First-principles data

| Compound | Space group | Functional | Remark | Formation energy [eV per atom] | experiment |
|---|---|---|---|---|---|
| tetragonal PdCu3 | #139 | HSE06 | - | -0.15 | - |
| orthorhombic Ti3MoGa4 | #31 | r2SCAN | - | -0.41 | - |
| trigonal Na6OSe2 | #164 | PBEsol+D3(BJ) | doubtful: it includes the strain energy of another functional's geometry | -1.14 | - |
| NdNi2Al3 | P6/mmm | r2SCAN | - | -0.62 | - |
| Cs2PbCl6 | P-3m1 | r2SCAN | - | -1.58 | - |
| Zn4Sn2TeSe5 | C2/m | MACE-MPA-0 (machine-learned potential) | - | -0.38 | - |
| Mg6Pt2Au | P-3m1 | r2SCAN | - | -0.60 | - |
| tetragonal ordered TiFe2Ga0.5Al0.5 | #123 | r2SCAN | - | -0.22 | - |
| tetragonal La2ZnBi4 | #115 | r2SCAN | - | -0.77 | - |
| CuCdAuSiTe4 | P222 | HSE06+D3 | - | 0.04 | - |
| orthorhombic AgF2 | #71 | rev-vdW-DF2 | - | -1.15 | AgF2 (Pbca): formation enthalpy = -347.3 kJ/mol (298 K) |
| IrRhCoCu | P3m1 | PBEsol | - | 0.07 | - |
| tetragonal PrCuGa3 | #107 | r2SCAN | - | -0.59 | - |
| monoclinic VCrSi4 | #3 | r2SCAN | - | -0.34 | - |
| FeNi3Ir2 | P-1 | r2SCAN | - | -0.03 | - |
| orthorhombic Ga2TiO4Se | #32 | r2SCAN+U+rVV10 | - | -2.15 | - |